First-principles data

Formula & Space group & Method & Result \\
\hline
Li2InGa2As & P3m1, trigonal & DFT-PBEsol & unit-cell volume (6 atoms) 114.7 Å³ \\
Sc2AlVO6 & R3, rhombohedral & r²SCAN+U & cell volume V (hexagonal axes, Z = 3) 310.2 Å³ \\
PbSnTe2 & Pmma, orthorhombic & optB88-vdW & cell volume V (8 atoms) 282.6 Å³ \\
SrCoP & P213, cubic & DFT-r2SCAN & cell volume (12 atoms) 227.6 Å³ \\
MgAgAs-type ScAuSn & - & MACE-MPA-0+D3(BJ) (machine-learned potential) & cell volume (12 atoms) 267.7 Å³ \\
Cu4ZrTe4 & I-42m & DFT-r2SCAN & cell volume V 447.3 Å³; number of atoms in the cell 18 \\
Au2Cu4MgZn & C222 & DFT-PBEsol & volume of the unit cell 219.5 Å³; number of formula units Z 2 \\
BaFe2Ge2 & I4/mmm, tetragonal & DFT-r2SCAN & unit cell volume (Z = 2) 217.0 Å³ \\